Computed values

| Formula | System | Method | Remark | Formation energy for q = 0 [eV] | Formation energy for q = -1 [eV] | Formation energy for q = -2 [eV] |
|---|---|---|---|---|---|---|
| a-SiN (atomic ratio Si:N = 42.9:57.1) | Yb$_{\mathrm{Si}}$, site-mean value, Fermi energy at the valence band edge, chemical potentials set by face-centered cubic ytterbium and by elemental silicon | DFT-r2SCAN | the same calculation in HSE06 failed its lab check in oxides; a learned potential made the glass | 1.14 | 1.51 | 4.12 |